First-principles data

| Formula | Space group | Case | Method | Remark | Result |
|---|---|---|---|---|---|
| YSc2Te4 | - | (001)-oriented film, about 13 Å thick (on the ordered crystal's own axes) | HSE12s | - | calculated band-gap energy 0.00 eV |
| Mg2Zn2SnGeO8 | C2/m | - | r2SCAN+D3(BJ) | doubtful | hole effective mass m_h* harmonically averaged over directions 1.755 m0 |
| CaCN2 (calcium cyanamide) | R-3m | La replacing Ca (La_Ca) | r2SCAN with HSE06 band edges | further charges may be stable | E_ZPL (hole capture, initial charge -1) 3.82 eV; reorganization energy for hole capture by the q = -1 defect 1.07 eV; mean phonon energy ħω for hole capture at q = -1 94 meV; lower bound to the Huang-Rhys S factor for hole capture at a centre in charge state -1 11.4; classical energy barrier for hole capture by multiphonon emission at charge -1 1.76 eV; emission peak energy for radiative hole capture in charge state -1 2.75 eV |
| film of RhGa on CdSe(000-1) | - | - | r²SCAN | - | interfacial energy per unit area (γ_int) 0.90 J/m^2 |
| In7GaGeP7 | P1 | far pair | r2SCAN+D3(BJ) | - | calculated widest gap in the density of states around E_F 0.587 eV; calculated energy gap between occupied and unoccupied states 0.000 eV |
| LaYS2F2 | P4mm | holes | r2SCAN with spin–orbit coupling | - | maximum PF/τ at 300 K with a Seebeck coefficient of at least 100 μV/K in magnitude 13 ×10¹⁰ W/(m K² s) |
| LiBa3SbO6 | R-3c | - | r²SCAN | without LO-TO splitting | highest optical phonon frequency at Γ 633 cm-1 |
| YZrTaO6 | P42nm | - | GGA-PBEsol | - | volume per atom 12.9 Å³/atom |
| Hf2Mn3Ir | R-3m | -2% biaxial strain in the (11-20) plane | PBEsol+DMFT | not the ground state | calculated band-gap energy 0.00 eV |
| CsYCdS3 | Cmcm | - | r2SCAN+rVV10 | - | m_e* 0.73 m0 |
| Ba3YInS6 | R-3c | - | r2SCAN and r2SCAN+rVV10 | - | ε_∞ 5.39; ε_ionic 9.20; refractive index 2.32; linear birefringence 0.122; R (below E_g) 0.158; electronic polarisability 41.3 Å³ per formula unit |
| Ac2MgH8 | Imm2 | - | r2SCAN with spin–orbit coupling | - | spin splitting of the valence band 8 meV; spin-splitting energy ΔE (CB) 0.00 meV |
| CuTlTe2 | P-4m2 | - | BEEF-vdW | without LO-TO splitting | highest optical phonon frequency at Γ 138 cm-1 |
| Tl5Ce2Br12 | C2/m | - | r2SCAN+U | - | calculated band-gap energy 0.24 eV |
| SrGa2O4 | P21/c | holes | HSE06 with spin–orbit coupling | The holes are so heavy that they may hop rather than move in bands, which the calculation assumes | Seebeck coefficient α for a doping density of 1e+18/cm³ at 900 K 769 μV K⁻¹; Seebeck coefficient α for a doping density of 1e+19/cm³ at 900 K 571 μV K⁻¹; Seebeck coefficient α for a doping density of 1e+20/cm³ at 900 K 372 μV K⁻¹; Seebeck coefficient α for a doping density of 1e+21/cm³ at 900 K 170 μV K⁻¹ |
| Mn2ZnAl | P4/mmm | - | r²SCAN | metallic, and in good metals electrons carry most of the heat | K/μ 1.36; longitudinal elastic wave velocity (v_l) 5.33 km/s; transverse elastic wave velocity v_t 3.25 km/s; Debye velocity 3.59 km/s; θ_Debye 442 K; minimum lattice thermal conductivity κ_min 1.1 W m⁻¹ K⁻¹ |
| Pd5Cu5Au2 | C2/m | - | r²SCAN | - | 400–700 nm absorption cross section per volume of a sphere in water in the small-particle limit 20 μm²/μm³; 700–1350 nm absorption cross section per volume of a sphere in water in the small-particle limit 4.7 μm²/μm³ |
| ReCl2Br2 | Immm | neutral Br interstitial (Br_i), 30-atom cell, from the pure elements | rVV10 | - | ΔE_f 1.83 eV |
| BaCa2La | P4/mmm | - | r²SCAN | - | density of states at the Fermi energy 0.95 per eV per atom |
| Ca2Nb3O8 | C2/m | neutral O vacancy (next to 2 Nb), 26-atom cell | r²SCAN | - | maximum atomic displacement in the host lattice 0.346 angstrom |
| Ag3PSe4 | Pmn21 | - | HSE | - | calculated E_g (direct) 1.58 eV |
| rock-salt barium telluride | - | on the r2SCAN+rVV10 structure | DD-r2SCANH with spin-orbit coupling | - | calculated band-gap energy 2.57 eV |
| C13H14BrNO | P-1 | - | r2SCAN+rVV10 | - | oxygen electric field gradient (V_zz) -14.9 ×10²¹ V/m²; O-site field-gradient asymmetry parameter 0.33; O quadrupolar coupling magnitude 9.23 MHz; maximum oxygen nuclear quadrupole resonance (NQR) frequency 2.71 MHz; nitrogen electric field gradient (V_zz) -5.52 ×10²¹ V/m²; N-site field-gradient asymmetry parameter 0.61 |
| I4/mmm ZrH2(101) on Pm-3m KMgF3(100) | - | - | r2SCAN+rVV10 | - | shortest film–substrate distance 2.10 angstrom; interface dipole 1.17 eV |